Computed values

According to PBEsol+DMFT, ordered V2BSn0.5Ge0.5 (No. 187) has a calculated band gap of 0.00 eV.
At the HSE level, C8H8ClNO6 (No. 2) shows a calculated band gap of 3.55 eV.
According to GGA-PBEsol, ordered FeAsTe0.25Se0.75 (No. 1) has a calculated band gap of 0.54 eV.
At the optB86b-vdW level, Ti2Si (No. 189) shows a calculated band gap of 0.00 eV.
At the r²SCAN+rVV10 level, C15H17ClCuN2O2 (No. 2) shows a calculated band gap of 1.58 eV.
At the HSE level, Fe3Co3Pt4 (P3m1) shows a calculated band gap of 0.00 eV.
At the HSE level, Sn3SeS2 (No. 15) shows a calculated band gap of 0.00 eV.
At the r²SCAN level, Fe5Rh6Cu (Cmmm) shows a calculated band gap of 0.00 eV.